Computed values

CrSb₂S₄Br (C2/m) | r2SCAN | largest atomic magnetic moment 2.78 Bohr magnetons | magnetization 0.00 T | min(E_non-FM) − EFM -2 meV per magnetic atom
CuCr₂(P₂O₇)₂ (P2₁/c) | r2SCAN+U | net magnetization 0.00 μB/atom